| compound | space group | method | remark | onset of direct absorption at 1 per μm [eV] | calculated onset above band gap [eV] | onset of direct absorption at 10 per μm [eV] | direct absorption at 589 nm [per μm] | efficiency of an ideal solar cell 0.5 μm thick by direct absorption [%] |
|---|---|---|---|---|---|---|---|---|
| C5H14AsF3O2P2 | P-1 | r2SCAN+rVV10 shifted to the HSE06 gap | - | 6.66 | 0.03 | 6.69 | 0.00 | 0.0 |
| K2Cu2NiF6 | C2/m | r2SCAN+U shifted to the HSE06 gap | - | 3.63 | 0.47 | 4.19 | 0.00 | 1.2 |
| margarosanite (Ca2PbSi3O9) | - | r2SCAN shifted to the HSE06 gap+SOC | - | 5.43 | 0.00 | 5.56 | 0.00 | 0.0 |
| calcium tantalum gallium silicate | P321 | r2SCAN shifted to the HSE06 gap | - | 5.99 | 0.10 | 6.11 | 0.00 | 0.0 |
| rhombohedral barium cerium oxide | R-3c | r2SCAN shifted to the HSE06 gap | - | 4.47 | 0.34 | 4.65 | 0.00 | 0.0 |
| CdMnIn2Cl6 | R-3 | r2SCAN+U+rVV10 shifted to the HSE06 gap | - | 4.35 | 0.77 | 4.48 | 0.00 | 0.0 |
| fresnoite-type Rb2V3O8 | - | r2SCAN+U shifted to the HSE06 gap | - | 3.10 | 0.06 | 3.17 | 0.00 | 3.6 |
| NASICON-type Ti4Sn(PO4)6 | - | r2SCAN shifted to the HSE06 gap | - | 3.97 | 0.02 | 4.03 | 0.00 | 0.0 |
| C10H4Cl6N2 | C2/c | r2SCAN+rVV10 shifted to the HSE06 gap | - | 4.37 | 0.28 | 4.49 | 0.00 | 0.0 |
| C15H20N4 | C2/m | r2SCAN+rVV10 shifted to the HSE06 gap | - | 3.75 | 0.06 | 6.37 | 0.00 | 0.4 |
| MgFeSiO4 | Pnma | r2SCAN+U shifted to the HSE06 gap | - | 4.90 | 0.97 | 6.32 | 0.00 | 0.0 |
| SrAg2(CO3)2 | P-3 | r2SCAN+rVV10 shifted to the HSE06 gap | - | 4.81 | 0.80 | 6.49 | 0.00 | 0.0 |
| TlLaW2O8 | C2/m | r2SCAN shifted to the HSE06 gap | - | 4.25 | 0.23 | 4.56 | 0.00 | 0.0 |
| Zn(OH)2 | P212121 | r2SCAN shifted to the HSE06 gap | - | 4.94 | 0.04 | 5.83 | 0.00 | 0.0 |
| Li4MgN3H3 | Imm2 | r2SCAN shifted to the HSE06 gap | - | 4.10 | 0.04 | 5.23 | 0.00 | 0.0 |
| NaBrO2 | P21/c | r2SCAN shifted to the HSE06 gap | - | 3.68 | 0.04 | 4.19 | 0.00 | 0.6 |
| Na2CuH3 | Cmce | r2SCAN shifted to the HSE06 gap | - | 4.13 | 0.48 | 4.34 | 0.00 | 0.0 |
| TlPaTiO5 | C2/c | r2SCAN shifted to the HSE06 gap | - | 4.81 | 0.37 | 5.30 | 0.00 | 0.0 |
| K4Ti2(O2)2F8·H2O | C2/c | r2SCAN shifted to the HSE06 gap | - | 4.68 | 0.00 | 4.70 | 0.00 | 0.0 |
| LuScS2Br2 | Pmm2 | r2SCAN+rVV10 shifted to the HSE06 gap | - | 3.60 | 0.39 | 3.87 | 0.00 | 1.1 |
| Rb3NaTl2Cl6 | C2/m | r2SCAN+rVV10 shifted to the HSE06 gap | - | 4.85 | 0.20 | 5.34 | 0.00 | 0.0 |
| scheelite-type yttrium vanadate | - | r2SCAN shifted to the HSE06 gap | - | 4.52 | 0.12 | 4.80 | 0.00 | 0.0 |
| CsU2O6 | Imma | r2SCAN+U shifted to the HSE06 gap | - | 2.88 | 0.01 | 4.52 | 0.00 | 1.6 |
| C6H6AgClO4 | Cmcm | r2SCAN+rVV10 shifted to the HSE06 gap | - | 4.48 | 0.17 | 4.65 | 0.00 | 0.0 |
| BaPu2Cl8 | P-1 | r2SCAN+rVV10 shifted to the HSE06 gap | - | 3.40 | 0.06 | 5.82 | 0.00 | 1.6 |
| BiMnTeO6 | P21/c | r2SCAN+U shifted to the HSE06 gap | - | 2.98 | 0.07 | 3.29 | 0.00 | 3.6 |
| K2Pb3Br8 | C2/m | r2SCAN+rVV10 shifted to the HSE06 gap | - | 4.16 | 0.32 | 4.70 | 0.00 | 0.0 |
| C18H15NO2 | P-1 | r2SCAN+rVV10 shifted to the HSE06 gap | - | 3.93 | 0.04 | 3.96 | 0.00 | 0.1 |
| NaTlSiF6 | P312 | r2SCAN shifted to the HSE06 gap | - | 6.87 | 0.17 | 6.91 | 0.00 | 0.0 |
| SrCO3 | C2/m | r2SCAN shifted to the HSE06 gap | - | 7.39 | 1.19 | 7.98 | 0.00 | 0.0 |
| CsSnAsBr6 | P312 | r2SCAN+rVV10 shifted to the HSE06 gap | - | 3.16 | 0.15 | 3.93 | 0.00 | 2.7 |
| CsSrHoCl6 | P312 | r2SCAN+rVV10 shifted to the HSE06 gap | 4f levels left out | 7.06 | 0.05 | 7.17 | 0.00 | 0.0 |